We ran r²SCAN+rVV10 on Cs2Pm2PaSe6 (space group No. 12) and found that its cell volume per atom is 36.1 Å^3/atom.
We ran TPSS on PbSn2Mg2Te5 (space group No. 107) and found that its cell volume per atom is 31.0 Å^3/atom.
We ran r²SCAN+rVV10 on Y4SnSb2Se (space group No. 10) and found that its K_0 is 66 GPa.
We ran r²SCAN on Fe3CoNi2 (space group No. 65) and found that its shortest Fe–Co distance is 2.44 Å and its shortest Fe–Ni distance is 2.46 Å.
When BaPdF4 (space group No. 70) is calculated with r²SCAN, the shortest Pd–F distance is 2.01 Å and the shortest Ba–F distance is 2.65 Å.
We ran r²SCAN with HSE06 band edges on N on F's site in Mg2NF (space group I41/amd) and found that its spectral width of the emission at room temperature (h⁺ capture, initial q = -2) is 0.55 eV.
We ran r²SCAN on a neutral S vacancy in In4GeS4 (space group Pa-3) (site 8c at 0.42 0.42 0.42, S-rich) and found that its formation energy of the unrelaxed defect is 2.91 eV and its ΔM_tot is 0.0 μB.
We ran r²SCAN+rVV10 on RbLiHg2Cl6 (space group R-3) and found that its rubidium 4p occupation number per atom is 6.0, its barycentre of the filled part of the Rb 4p band referenced to the valence band edge E_v is -8.87 eV, its mercury 5d occupation number per atom is 10, its barycentre of the filled part of the Hg 5d band referenced to the valence band edge E_v is -5.03 eV, its chlorine 3p occupation number per atom is 5.6 and its barycentre of the filled part of the Cl 3p band referenced to the valence band edge E_v is -1.51 eV.